{"compound": "GaCuMg₂Se₄", "space_group": "Ama2, no. 40", "method": "r²SCAN", "cell volume V [Å³]": 768.9, "number of atoms in the cell": 32}